Computed values

With DFT-r2SCAN, we obtain for tetragonal Hf₂MoGa (P4/mmm) a nearest neighbours (Hf–Mo) of 2.85 Å and a nearest neighbours (Hf–Ga) of 2.91 Å.